DFT results

SrInAlTe4 in P4/nbm (at 600 K) was studied in r2SCAN+rVV10, where its a-axis lattice thermal conductivity of a single 100 nm grain equals 0.60 W/m·K, its intragranular κ<sub>lat</sub> along the b axis (grain size 100 nm) equals 0.60 W/m·K and its lattice thermal conductivity along the c axis within a single 100 nm grain equals 0.93 W/m·K. Within r2SCAN+U, Rb<sub>2</sub>FeF<sub>5</sub> in Pnma, #62 (calculated at 300 K) is found to have an a-axis lattice thermal conductivity of a single 100 nm grain of 0.68 W/m·K, an intragranular κ<sub>lat</sub> along the b axis (grain size 100 nm) of 1.1 W/m·K and a lattice thermal conductivity along the c axis within a single 100 nm grain of 0.57 W/m·K.